We ran r²SCAN + spin-orbit coupling on Ag3VO4 [I-42m] (remark: The undoped crystal's own electrons and holes change the coefficient by 10 μV/K or more up to 10¹⁸ per cm³ at 600 K and up to 10¹⁹ at 900 K, and the second set's often at heavier doping and lower temperature too. Those values, of which some even have their sign reversed, hang on the gap, and on giving electrons and holes the same relaxation time. r2SCAN usually makes a gap too narrow. HSE06 gives these bands a gap of 1.98 eV) and found that its intrinsic Seebeck coefficient at 600 K with DOS scattering is -710 μV K⁻¹ and its intrinsic Seebeck coefficient at 900 K with DOS scattering is -484 μV K⁻¹.
When rocksalt PrP is calculated with r²SCAN + spin-orbit coupling (remark: The undoped crystal's own electrons and holes change the coefficient by 10 μV/K or more up to 10²⁰ per cm³ at 300 K, up to 10²¹ at 600 K and up to 10²¹ at 900 K, and the second set's often at heavier doping and lower temperature too. Those values, of which some even have their sign reversed, hang on the overlap, and on giving electrons and holes the same relaxation time. r2SCAN can close a real gap. In the DFT code and without spin-orbit coupling, HSE06 gives these bands no gap), the intrinsic Seebeck coefficient at 300 K with DOS scattering is -6 μV K⁻¹, the intrinsic Seebeck coefficient at 600 K with DOS scattering is -13 μV K⁻¹ and the intrinsic Seebeck coefficient at 900 K with DOS scattering is -19 μV K⁻¹.
When MgNb4O10 [P1] is calculated with r²SCAN + spin-orbit coupling (remark: The undoped crystal's own electrons and holes change the coefficient by 10 μV/K or more up to 10¹⁹ per cm³ at 600 K and up to 10²⁰ at 900 K, and the second set's often at heavier doping and lower temperature too. Those values, of which some even have their sign reversed, hang on the gap, and on giving electrons and holes the same relaxation time. r2SCAN usually makes a gap too narrow. HSE06 gives these bands a gap of 1.26 eV), the intrinsic Seebeck coefficient at 300 K with DOS scattering is -692 μV K⁻¹, the intrinsic Seebeck coefficient at 600 K with DOS scattering is -406 μV K⁻¹ and the intrinsic Seebeck coefficient at 900 K with DOS scattering is -293 μV K⁻¹.